Simulation summary

tetragonal Mg2AsBr [No. 122] was studied in HSE06, where its total magnetic moment equals 0.00 μB/formula unit.